First-principles data

Q: What does r²SCAN+U give for FeCrB2O6 in No. 148?
A: The net magnetic moment per f.u. is 2.0 Bohr magnetons.